First-principles data

According to r2SCAN+D4, MoO2(OH)2 (Fmm2, orthorhombic) has a density of 3.61 g/cc. As measured, MoO2(OH)2 (phase not stated) has a density of 3.112 g/cm³.

At the r²SCAN level, Zr2Pb15S3 (P-6m2, hexagonal) shows a density of 9.89 g/cc, an energy relative to the most stable decomposition products of 28 meV atom⁻¹, a cohesive energy of 3.56 eV atom⁻¹ and a density of states at the Fermi level of 0.47 per eV per atom.

At the HSE06 level, CsCu3CdF12 (R-3m) shows a density of 3.91 g/cc.

At the PBE level, Nb2W2Al11 (C2/m, monoclinic) shows a density of 6.03 g/cc, an energy relative to the most stable decomposition products of 24 meV atom⁻¹, a cohesive energy of 4.84 eV atom⁻¹ and a density of states at the Fermi level of 0.46 per eV per atom.

According to r2SCAN+rVV10, germanium dichloride (Pnma, orthorhombic) has a density of 2.78 g/cc and a cohesive energy of 3.11 eV atom⁻¹.

At the r²SCAN level, Li2GeS3 (C2/m) shows a density of 2.43 g/cc and a cohesive energy of 3.63 eV atom⁻¹.

According to PBE, perovskite-type LaRh3B has a density of 9.72 g/cc, an energy relative to the most stable decomposition products of -41 meV atom⁻¹, a cohesive energy of 6.22 eV atom⁻¹ and a density of states at the Fermi level of 0.87 per eV per atom.

At the r²SCAN level, BaRh2Pb2 (I4/mmm, tetragonal) shows a density of 9.79 g/cc, a cohesive energy of 4.12 eV atom⁻¹ and a density of states at the Fermi level of 0.30 per eV per atom.

At the r²SCAN level, Cr3GeC (Pm-3m, cubic) shows a density of 6.37 g/cc, an energy relative to the most stable decomposition products of 97 meV atom⁻¹, a cohesive energy of 4.33 eV atom⁻¹ and a density of states at the Fermi level of 0.50 per eV per atom.

According to PBE, ordered Sr0.5Ca0.5Pt (Cmcm, orthorhombic) has a density of 8.55 g/cc, an energy relative to the most stable decomposition products of 81 meV atom⁻¹, a cohesive energy of 4.42 eV atom⁻¹ and a density of states at the Fermi level of 0.34 per eV per atom.

At the r2SCAN+rVV10 level, Hg3PoBr4 (P1, triclinic) shows a density of 6.94 g/cc, an energy relative to the most stable decomposition products of 44 meV atom⁻¹ and a cohesive energy of 1.76 eV atom⁻¹.

At the r²SCAN level, MgRh2Tl (I4/mmm, tetragonal) shows a density of 11.17 g/cc, a cohesive energy of 3.96 eV atom⁻¹ and a density of states at the Fermi level of 0.37 per eV per atom.

According to r2SCAN+rVV10, Ca5P8 (C2/m, monoclinic) has a density of 2.57 g/cc and a cohesive energy of 4.11 eV atom⁻¹.

At the r²SCAN level, Hf3Zr2SnSb3 (Cmcm, orthorhombic) shows a density of 10.14 g/cc, a cohesive energy of 5.21 eV atom⁻¹ and a density of states at the Fermi level of 0.57 per eV per atom.

At the r²SCAN level, MgPtIn (Pnma, orthorhombic) shows a density of 9.66 g/cc, an energy relative to the most stable decomposition products of 29 meV atom⁻¹, a cohesive energy of 3.91 eV atom⁻¹ and a density of states at the Fermi level of 0.29 per eV per atom.

According to r²SCAN, Cs4PdSn4 (P3, trigonal) has a density of 4.55 g/cc and a cohesive energy of 2.45 eV atom⁻¹.

At the r2SCAN+rVV10 level, thallium triiodide (R-3m, rhombohedral) shows a density of 6.15 g/cc, an energy relative to the most stable decomposition products of 68 meV atom⁻¹ and a cohesive energy of 1.99 eV atom⁻¹.

At the r2SCAN+rVV10 level, HgGeO3 (R-3, rhombohedral) shows a density of 9.05 g/cc and a cohesive energy of 3.93 eV atom⁻¹.

At the r²SCAN level, La3OsIr2Ga3 (P-62m, hexagonal) shows a density of 10.55 g/cc, a cohesive energy of 5.40 eV atom⁻¹ and a density of states at the Fermi level of 0.75 per eV per atom.

At the r²SCAN level, Rb2PdAs2 (Cmcm, orthorhombic) shows a density of 4.33 g/cc, an energy relative to the most stable decomposition products of 12 meV atom⁻¹ and a cohesive energy of 2.88 eV atom⁻¹.

According to r²SCAN, NbCo2Si2 (I4/mmm, tetragonal) has a density of 7.05 g/cc, a cohesive energy of 5.53 eV atom⁻¹ and a density of states at the Fermi level of 0.43 per eV per atom.

At the r²SCAN level, potassium peroxydicarbonate (C2, monoclinic) shows a density of 2.11 g/cc and a cohesive energy of 4.93 eV atom⁻¹.

At the r2SCAN+rVV10 level, manganese(III) oxychloride (Pmmn, orthorhombic) shows a density of 3.67 g/cc, an energy relative to the most stable decomposition products of 80 meV atom⁻¹, a cohesive energy of 4.33 eV atom⁻¹ and a density of states at the Fermi level of 0.29 per eV per atom.

At the r²SCAN level, Zr3O4S2 (Imm2, orthorhombic) shows a density of 5.00 g/cc, an energy relative to the most stable decomposition products of 91 meV atom⁻¹ and a cohesive energy of 6.84 eV atom⁻¹.

At the rev-vdW-DF2 level, LaRuSi (P4/nmm) shows a density of 7.04 g/cc, an energy relative to the most stable decomposition products of -34 meV atom⁻¹ and a density of states at the Fermi level of 0.75 per eV per atom.

According to r2SCAN+D4, H2SiO (I-4) has a density of 1.58 g/cc and an energy relative to the most stable decomposition products of 62 meV atom⁻¹.

At the r²SCAN level, zirconium tetrafluoride (C2/c, monoclinic) shows a density of 4.53 g/cc, an energy relative to the most stable decomposition products of 6 meV atom⁻¹ and a cohesive energy of 5.88 eV atom⁻¹. Experiment gives it a density of 4.5 g/cm³ and a cohesive energy of 5.85 eV per atom (heats of formation).

According to PBEsol, LuTaO4 (P21) has a density of 10.49 g/cc. In experiments on LuTaO4 (phase not stated), the density is 9.75 g/cm³.

According to PBEsol, TaTiMo2 (Fm-3m, cubic) has a density of 11.03 g/cc, an average nearest-neighbor distance of 2.740 Å, a cell length a of 6.327 Å and an average of the 8 shortest interatomic distances from the Ti site of 2.740 Å.

According to r²SCAN, TiSnF6 (Fm-3m, cubic) has a density of 3.01 g/cc and a cohesive energy of 4.81 eV atom⁻¹.

According to r2SCAN+rVV10, EuCdSb2 (I4/mmm, tetragonal) has a density of 7.65 g/cc, an energy relative to the most stable decomposition products of 0 meV atom⁻¹, a cohesive energy of 3.05 eV atom⁻¹ and a density of states at the Fermi level of 0.39 per eV per atom.

According to r²SCAN, cadmium selenite (Pnma, orthorhombic) has a density of 5.84 g/cc, an energy relative to the most stable decomposition products of -57 meV atom⁻¹ and a cohesive energy of 3.54 eV atom⁻¹.